At the r2SCAN level, Cu$_{2}$IrSc$_{3}$ in P-3m1, trigonal shows an imaginary part of the dielectric constant due to interband transitions at 0.5 eV of 71, an imaginary part of the dielectric constant due to interband transitions at 0.75 eV of 39, an imaginary part of the dielectric constant due to interband transitions at 1 eV of 26, an imaginary part of the dielectric constant due to interband transitions at 1.25 eV of 14, an imaginary part of the dielectric constant due to interband transitions at 1.5 eV of 9.8 and an imaginary part of the dielectric constant due to interband transitions at 2 eV of 10.

According to r2SCAN, Ga$_{2}$Pd$_{8}$Sb in C2/m, monoclinic has an imaginary part of the dielectric constant due to interband transitions at 3 eV of 10 and an imaginary part of the dielectric constant due to interband transitions at 5 eV of 6.4.

According to r2SCAN+rVV10, Ge$_{3}$S$_{2}$TeY$_{6}$ in C2/m, monoclinic has an imaginary part of the dielectric constant due to interband transitions at 0.5 eV of 15, an imaginary part of the dielectric constant due to interband transitions at 0.75 eV of 14, an imaginary part of the dielectric constant due to interband transitions at 1 eV of 14, an imaginary part of the dielectric constant due to interband transitions at 1.25 eV of 14, an imaginary part of the dielectric constant due to interband transitions at 1.5 eV of 12 and an imaginary part of the dielectric constant due to interband transitions at 2 eV of 9.9.

According to r2SCAN, GdCu2Ge2 in I4/mmm has an imaginary part of the dielectric constant due to interband transitions at 3 eV of 13 and an imaginary part of the dielectric constant due to interband transitions at 5 eV of 10.

According to r2SCAN, Cu$_{5}$Y$_{2}$Zn$_{5}$ in Pmmm, orthorhombic has an imaginary part of the dielectric constant due to interband transitions at 0.5 eV of 110, an imaginary part of the dielectric constant due to interband transitions at 0.75 eV of 59, an imaginary part of the dielectric constant due to interband transitions at 1 eV of 33, an imaginary part of the dielectric constant due to interband transitions at 1.25 eV of 24, an imaginary part of the dielectric constant due to interband transitions at 1.5 eV of 14 and an imaginary part of the dielectric constant due to interband transitions at 2 eV of 7.7.

According to r2SCAN, P$_{2}$PuZn$_{2}$ in P-3m1, trigonal has an imaginary part of the dielectric constant due to interband transitions at 3 eV of 12 and an imaginary part of the dielectric constant due to interband transitions at 5 eV of 14.

At the r2SCAN level, Ag$_{4}$Sn$_{4}$Sr$_{3}$ in Immm, orthorhombic shows an imaginary part of the dielectric constant due to interband transitions at 3 eV of 15 and an imaginary part of the dielectric constant due to interband transitions at 5 eV of 4.9.

At the r2SCAN level, Ga$_{3}$MgPd$_{4}$Sr$_{2}$ in P-4m2, tetragonal shows an imaginary part of the dielectric constant due to interband transitions at 0.5 eV of 81, an imaginary part of the dielectric constant due to interband transitions at 0.75 eV of 49, an imaginary part of the dielectric constant due to interband transitions at 1 eV of 35, an imaginary part of the dielectric constant due to interband transitions at 1.25 eV of 24, an imaginary part of the dielectric constant due to interband transitions at 1.5 eV of 18 and an imaginary part of the dielectric constant due to interband transitions at 2 eV of 9.4.

At the r2SCAN level, La$_{3}$Pd$_{3}$Zn$_{8}$ in Immm, orthorhombic shows an imaginary part of the dielectric constant due to interband transitions at 0.5 eV of 103, an imaginary part of the dielectric constant due to interband transitions at 0.75 eV of 70, an imaginary part of the dielectric constant due to interband transitions at 1 eV of 43, an imaginary part of the dielectric constant due to interband transitions at 1.25 eV of 32, an imaginary part of the dielectric constant due to interband transitions at 1.5 eV of 21 and an imaginary part of the dielectric constant due to interband transitions at 2 eV of 17.

According to r2SCAN, CuZr in Pnma, orthorhombic has an imaginary part of the dielectric constant due to interband transitions at 0.5 eV of 92, an imaginary part of the dielectric constant due to interband transitions at 0.75 eV of 47, an imaginary part of the dielectric constant due to interband transitions at 1 eV of 36, an imaginary part of the dielectric constant due to interband transitions at 1.25 eV of 29, an imaginary part of the dielectric constant due to interband transitions at 1.5 eV of 28 and an imaginary part of the dielectric constant due to interband transitions at 2 eV of 19.

According to r2SCAN, PtSc6Se5 in C2/m has an imaginary part of the dielectric constant due to interband transitions at 3 eV of 3.0 and an imaginary part of the dielectric constant due to interband transitions at 5 eV of 9.5.

At the r2SCAN level, SbSi$_{2}$Ti$_{5}$ in I4/mcm, tetragonal shows an imaginary part of the dielectric constant due to interband transitions at 0.5 eV of 72, an imaginary part of the dielectric constant due to interband transitions at 0.75 eV of 37, an imaginary part of the dielectric constant due to interband transitions at 1 eV of 24, an imaginary part of the dielectric constant due to interband transitions at 1.25 eV of 22, an imaginary part of the dielectric constant due to interband transitions at 1.5 eV of 19 and an imaginary part of the dielectric constant due to interband transitions at 2 eV of 19.

According to r2SCAN, BHfIrRh$_{2}$ in P4/mmm, tetragonal has an imaginary part of the dielectric constant due to interband transitions at 0.5 eV of 16, an imaginary part of the dielectric constant due to interband transitions at 0.75 eV of 26, an imaginary part of the dielectric constant due to interband transitions at 1 eV of 31, an imaginary part of the dielectric constant due to interband transitions at 1.25 eV of 40, an imaginary part of the dielectric constant due to interband transitions at 1.5 eV of 25 and an imaginary part of the dielectric constant due to interband transitions at 2 eV of 13.

At the r2SCAN level, Ni3Zn in C2/m shows an imaginary part of the dielectric constant due to interband transitions at 0.5 eV of 66, an imaginary part of the dielectric constant due to interband transitions at 0.75 eV of 43, an imaginary part of the dielectric constant due to interband transitions at 1 eV of 38, an imaginary part of the dielectric constant due to interband transitions at 1.25 eV of 28, an imaginary part of the dielectric constant due to interband transitions at 1.5 eV of 24 and an imaginary part of the dielectric constant due to interband transitions at 2 eV of 18.

At the r2SCAN level, PdCuSb2 in P-3m1 shows an imaginary part of the dielectric constant due to interband transitions at 3 eV of 7.4 and an imaginary part of the dielectric constant due to interband transitions at 5 eV of 6.2.

According to r2SCAN, Hf$_{3}$Ni$_{12}$Ta in P4/mmm, tetragonal has an imaginary part of the dielectric constant due to interband transitions at 0.5 eV of 13, an imaginary part of the dielectric constant due to interband transitions at 0.75 eV of 12, an imaginary part of the dielectric constant due to interband transitions at 1 eV of 14, an imaginary part of the dielectric constant due to interband transitions at 1.25 eV of 18, an imaginary part of the dielectric constant due to interband transitions at 1.5 eV of 35 and an imaginary part of the dielectric constant due to interband transitions at 2 eV of 41.

At the r2SCAN level, Ag$_{2}$BaMgZn$_{2}$ in P-3m1, trigonal shows an imaginary part of the dielectric constant due to interband transitions at 0.5 eV of 38, an imaginary part of the dielectric constant due to interband transitions at 0.75 eV of 33, an imaginary part of the dielectric constant due to interband transitions at 1 eV of 34, an imaginary part of the dielectric constant due to interband transitions at 1.25 eV of 26, an imaginary part of the dielectric constant due to interband transitions at 1.5 eV of 20 and an imaginary part of the dielectric constant due to interband transitions at 2 eV of 11.

According to r2SCAN, CrMo$_{4}$Ta$_{5}$ in P4/mmm, tetragonal has an imaginary part of the dielectric constant due to interband transitions at 3 eV of 20 and an imaginary part of the dielectric constant due to interband transitions at 5 eV of 18.

According to r2SCAN, CaCu$_{2}$Sb$_{2}$ in P4/nmm, tetragonal has an imaginary part of the dielectric constant due to interband transitions at 0.5 eV of 23, an imaginary part of the dielectric constant due to interband transitions at 0.75 eV of 15, an imaginary part of the dielectric constant due to interband transitions at 1 eV of 11, an imaginary part of the dielectric constant due to interband transitions at 1.25 eV of 6.1, an imaginary part of the dielectric constant due to interband transitions at 1.5 eV of 4.5 and an imaginary part of the dielectric constant due to interband transitions at 2 eV of 10.

At the r2SCAN level, SrPd5Bi2 in Immm shows an imaginary part of the dielectric constant due to interband transitions at 3 eV of 8.4 and an imaginary part of the dielectric constant due to interband transitions at 5 eV of 6.5.

According to r2SCAN, Al$_{41}$V$_{4}$ in F-43m, cubic has an imaginary part of the dielectric constant due to interband transitions at 3 eV of 22 and an imaginary part of the dielectric constant due to interband transitions at 5 eV of 5.7.

At the r2SCAN level, La3Pt8Bi in R3m shows an imaginary part of the dielectric constant due to interband transitions at 0.5 eV of 79, an imaginary part of the dielectric constant due to interband transitions at 0.75 eV of 58, an imaginary part of the dielectric constant due to interband transitions at 1 eV of 29, an imaginary part of the dielectric constant due to interband transitions at 1.25 eV of 23, an imaginary part of the dielectric constant due to interband transitions at 1.5 eV of 24 and an imaginary part of the dielectric constant due to interband transitions at 2 eV of 24.

At the r2SCAN level, B$_{2}$MoTa in Amm2, orthorhombic shows an imaginary part of the dielectric constant due to interband transitions at 3 eV of 15 and an imaginary part of the dielectric constant due to interband transitions at 5 eV of 16.

According to r2SCAN, AgBa$_{2}$Ga$_{3}$Pt$_{4}$ in P-4m2, tetragonal has an imaginary part of the dielectric constant due to interband transitions at 3 eV of 9.8 and an imaginary part of the dielectric constant due to interband transitions at 5 eV of 4.8.